Computed values

| Compound | Space group | Functional | Direct optical absorption onset E<sub>onset</sub> at 1 μm⁻¹ [eV] | Calculated onset energy in excess of the band gap E<sub>g</sub> [eV] | Direct optical absorption onset E<sub>onset</sub> at 10 μm⁻¹ [eV] | α<sub>dir</sub>(589 nm) [per μm] | Theoretical maximum power conversion efficiency of a 0.5 μm thick solar cell from direct absorption [%] |
|---|---|---|---|---|---|---|---|
| KAgAl<sub>2</sub>Cl<sub>8</sub> | No. 148 | r2SCAN+rVV10 shifted to the HSE06 gap | 6.19 | 0.84 | 7.14 | 0.00 | 0.0 |
| C<sub>22</sub>H<sub>26</sub>N<sub>4</sub>O<sub>4</sub> | No. 2 | r2SCAN+rVV10 shifted to the HSE06 gap | 5.31 | 0.09 | 5.57 | 0.00 | 0.0 |
| RbSbClF<sub>3</sub> | No. 2 | r2SCAN shifted to the HSE06 gap | 5.56 | 0.30 | 5.63 | 0.00 | 0.0 |
| C<sub>17</sub>H<sub>19</sub>NO<sub>2</sub>S | No. 9 | r2SCAN+rVV10 shifted to the HSE06 gap | 3.82 | 0.00 | 3.82 | 0.00 | 0.2 |